Simulation summary

Nb₄Si₃ in C2/c by PET-MAD, harmonic, at constant volume, on a structure that the potential relaxed and DFT didn't -> harmonic heat capacity at 298 K by a learned potential 154.0 J/(mol K)
Ru₂AuAgSe₅ in Pca2₁ by PET-MAD, harmonic, at constant volume, on a structure that the potential relaxed and DFT didn't -> harmonic heat capacity at 298 K by a learned potential 212.4 J/(mol K)